Calculated properties

Crystal	Symmetry	Theory	Remark	Result
TiHfCd2O6	#146	WC	-	unit-cell volume (hexagonal axes) 371.7 Å³; number of atoms in the cell 30
BaGeSi	#198	DFT-PBE	-	unit cell volume 325.0 Å³; number of formula units Z 4
Ni15CrSi24	#156	DFT-r2SCAN	-	volume of the unit cell 519.2 Å³; number of formula units Z 1; volume per atom 12.98 Å³
GaAgSc	#194	DFT-r2SCAN	-	unit cell volume 110.5 Å³; number of atoms in the cell 6; volume per atom 18.42 Å³
Cu2InGaO4	P-3m1	DFT-PBE	-	cell volume 102.9 Å³; number of formula units Z 1; volume per atom 12.86 Å³
TaNb2Mo2W6	Cm	DFT-HSE06	-	conventional cell volume (Z = 2) 356.2 Å³
SnTiO4	#119	DFT-r2SCAN	-	cell volume V (12 atoms) 152.2 Å³
Cr2O5	Pmmn	rev-vdW-DF2	doubtful	unit cell volume (Z = 2) 178.8 Å³; volume per atom 12.77 Å³
TiW2Ta	#44	HSEsol	-	conventional cell volume 128.8 Å³; number of atoms in the cell 8; volume per atom 16.10 Å³
ordered Ga0.2Al0.8Sb	#160	DFT-PBE	-	volume of the unit cell (hexagonal axes, 30 atoms) 906.3 Å³
Al2GaSb3	#63	DFT-PBE	-	unit-cell volume 696.6 Å³; number of formula units Z 4
SnBaGe2	#63	DFT (LDA)	-	conventional cell volume 415.7 Å³; number of atoms in the cell 16; volume per atom 25.98 Å³
Cr2CdSrO8	#119	DFT-HSE06	-	unit cell volume 343.3 Å³; number of atoms in the cell 24
Sb2PTeI	#160	rev-vdW-DF2	-	unit cell volume (hexagonal axes, 15 atoms) 452.1 Å³
Ca3Ag3As2P	P-62m	DFT-PBE	-	conventional cell volume (9 atoms) 191.5 Å³; volume per atom 21.27 Å³
ZnSn	P63/mmc	DFT-r2SCAN	-	cell volume (Z = 2) 87.12 Å³
Fe3NiBa4O12	#166	r2SCAN+U	-	unit cell volume (hexagonal axes, Z = 3) 773.4 Å³; volume per atom 12.89 Å³
Pt2NdGe2	#129	DFT-r2SCAN	-	cell volume (Z = 2) 190.0 Å³
Sr3Si2As4	C2/c	DFT-r2SCAN	-	cell volume V 976.3 Å³; number of atoms in the cell 36
C3H7MnNO6	#33	r2SCAN+U+rVV10	-	cell volume V (72 atoms) 668.9 Å³
Co2Mn6CN	#123	PET-OMat-S (machine-learned potential)	-	cell volume V 109.4 Å³; number of formula units Z 1; volume per atom 10.94 Å³
RuDySi	#62	DFT-r2SCAN	-	unit cell volume (12 atoms) 212.3 Å³
Al4NiPtAgRh	#47	DFT-HSE06	-	unit-cell volume (8 atoms) 110.6 Å³
SnHg2Cl6	#1	r2SCAN+rVV10	-	cell volume (Z = 1) 264.0 Å³